Computed values

Q: What does hybrid DFT (HSE06) give for CdSrH4F8 [F222]?
A: The volume of the conventional unit cell (56 atoms) is 647.5 Å³ and the volume per atom is 11.56 Å³.

Task: estimate the hybrid DFT (HSE06) result for InGa2AlSb4 [I-4].
Answer: unit cell volume 487.3 Å³ and number of formula units Z 2